Calculations on orthorhombic Mg-In compound Mg2In (space group Pnma) with DFT-r2SCAN yield an interband ε2 at 0.5 eV of 134, an interband ε2 at 0.75 eV of 86, an interband ε2 at 1 eV of 63, an interband ε2 at 1.25 eV of 64, an interband ε2 at 1.5 eV of 43 and an interband ε2 at 2 eV of 17.

Calculations on amorphous As20Sb20Te60 with r2SCAN+D3 (remark: a learned potential made the glass) yield an energy of formation of 0.054 eV atom⁻¹.

Calculations on orthorhombic barium hafnium oxide Ba2HfO4 (space group Pbam) with DFT-r2SCAN yield an electron DOS effective mass of 0.66 m_e, a NC (300 K) of 1.4e+19 cm^-3, a spacing of the two lowest CBs of 0.46 eV, a hole effective mass mp* of 2.2 m_e, a DOS effective mass m*_DOS (holes) of 3.7 m_e and a NV (300 K) of 1.8e+20 cm^-3.

Calculations on rhombohedral barium scandium tungsten oxide Ba2ScWO6 (space group R-3m) with r2SCAN+U yield a largest local spin moment inside an integration sphere of 0.43 Bohr magnetons.

With HSE06 + SOC, we obtain for electrons in Th(NO3)2(OH)2·2H2O (space group C2/c) (remark: The electrons are so heavy that they may hop rather than move in bands, which the calculation assumes) a Seebeck coefficient α for a doping density of 1e+18/cm³ at 300 K of -687 μV/K, a Seebeck coefficient α for a doping density of 1e+19/cm³ at 300 K of -489 μV/K, a Seebeck coefficient α for a doping density of 1e+20/cm³ at 300 K of -291 μV/K and a Seebeck coefficient α for a doping density of 1e+21/cm³ at 300 K of -101 μV/K.

Calculations on the (110) surface of HfTiAuCu (space group P4mm) (9.3 Å film) with DFT-PBEsol yield a surface formation energy of 1.84 J/m².

Calculations on tetragonal ruthenium gallium germanide Ru5Ga4Ge (space group P4/mmm) with DFT-r2SCAN yield a DOS at the Fermi level of 0.77 per eV per atom.

Calculations on the (110) surface of MgScZr2 (space group Pmm2) (5.1 Å film) with HISS (remark: doubtful: it includes the strain energy of another functional's geometry) yield a surface formation energy of 1.38 J/m².

Calculations on monoclinic Na3LiNiSeO6 (space group C2) with r2SCAN+U yield a per-atom electron population of the occupied Ni(3d) states of 8.2, a mean energy of the filled nickel 3d states measured from the valence band edge of -2.53 eV, a per-atom electron population of the occupied Se(4p) states of 1.5, a mean energy of the filled selenium 4p states measured from the valence band edge of -6.42 eV, a per-atom electron population of the occupied O(2p) states of 5.1 and a mean energy of the filled oxygen 2p states measured from the valence band edge of -2.71 eV.

Calculations on tetragonal yttrium indium selenide Y8InSe4 (space group I4/m) with r2SCAN+rVV10 yield a plasma frequency of 1.90 eV, a Fermi-surface rms average of vF of 2.75 ×10⁵ m/s, a product of resistivity and mean free path of 40.3 ×10⁻¹⁶ Ω m², a minimum plasma frequency of 1.79 eV, a max. plasma freq. of 2.09 eV and a resistivity scaling figure of merit ρλ for the best axis of 38.5 ×10⁻¹⁶ Ω m².

Calculations on trigonal SiC (space group P3m1) ((11-20)-plane biaxial strain: +3%, cell clamped out of plane) with PET-OMAD-S (machine-learned potential) yield a lowest zone-centre optic mode frequency (negative when imaginary) of 159.2 cm-1.

Calculations on triclinic YVSeS3 (space group P-1) with r2SCAN+rVV10 yield a ΔE_hull of 132 meV/atom, an energy of cohesion of 4.94 eV atom⁻¹ and a D_calc of 3.46 g cm⁻³.

With r2SCAN+rVV10, we obtain for monoclinic PtC10N2H10Cl4 (space group C2/m) a ΔE_hull of 188 meV/atom, an energy of cohesion of 4.73 eV atom⁻¹, a D_calc of 2.69 g cm⁻³ and a SOC-corrected formation energy of -0.228 eV atom⁻¹.

Calculations on Mg8IrAg2 (space group C2/m) with DFT-r2SCAN yield an electric field gradient Vzz at Ag of 4.10 ×10²¹ V/m² and a quadrupole asymmetry parameter for silver of 0.54.

Calculations on Au substituting for Fe (AuFe) (next to 8 Fe) in cubic Fe-Al compound Fe3Al (space group Fm-3m) (1/24 substitution) with DFT-r2SCAN yield an a-axis length of 5.824 angstrom, a mean dopant-site bond length (CN = 8) of 2.582 angstrom and a relative variation of the volume per atom of 1.967 %.

Calculations on Pt substituting for Rh in Mg3TiRh4 (space group P4/mmm) (1 in 16) with DFT-r2SCAN yield an electronic density of states near the Fermi level (within about 0.4 eV) of 0.352 states/eV per atom.

Calculations on Mg2HgZn2Se5 (space group I-4m2) with r2SCAN+rVV10 yield a modulus of elasticity in shear of 19.6 GPa, a Young's modulus E of 52.7 GPa, a Poisson's ratio σ of 0.35, a D_calc of 5.13 g cm⁻³, a hydrostatic bulk modulus of 57.4 GPa and an A^U of 1.0.

With DFT-r2SCAN, we obtain for rhombohedral nickel palladium germanide NiPd2Ge4 (space group R-3m) a R(450 nm) of 58 %, a R(550 nm) of 57 %, a R(633 nm) of 59 % and a R(650 nm) of 59 %.

With DFT-r2SCAN, we obtain for tetragonal Mg-Rh-Sn compound MgRh4Sn6 (space group I-42m) an interband ε2 at 3 eV of 19 and an interband ε2 at 5 eV of 10.

With optB86b-vdW+SOC, we obtain for CaLaFe4Ge4 (space group P4/mmm) (on the lattice of CaLaRu4Ge4) an electronic density of states near the Fermi level (within about 0.2 eV) of 0.719 states/eV per atom.

With DFT-r2SCAN, we obtain for tetragonal calcium rhodium zinc phosphide Ca2Rh5ZnP2 (space group P4/mbm) an electric field gradient Vzz at Ca of 2.14 ×10²¹ V/m², a quadrupole asymmetry parameter for calcium of 0.96, a modulus of the calcium nuclear quadrupole coupling e²Qq/h of 2.11 MHz, a highest-frequency Ca NQR line of 0.407 MHz, an electric field gradient Vzz at Zn of 1.72 ×10²¹ V/m² and a quadrupole asymmetry parameter for zinc of 0.00.

Calculations on tetragonal Cs2TaSeBr5 (space group I4mm) with r2SCAN+rVV10 yield an electron DOS effective mass of 2.4 m_e, a NC (300 K) of 9.1e+19 cm^-3, a spacing of the two lowest CBs of 0.59 eV, a hole effective mass mp* of 1.6 m_e, a DOS effective mass m*_DOS (holes) of 3.8 m_e and a NV (300 K) of 1.9e+20 cm^-3.

With r2SCAN+rVV10, we obtain for P4/mmm NbIr(100) on F-43m GaP(110) a shortest interatomic distance across the interface of 2.23 angstrom and an interfacial dipole of -0.06 eV.

With DFT-r2SCAN, we obtain for GeB4O7 (space group Pmn21) (at 600 K) a median free path ℓ of the phonons that carry heat of 24 nm, a median phonon group velocity (heat-carrying modes) of 4.5 km s⁻¹ and a κ-weighted median phonon relaxation time of 5.6 ps.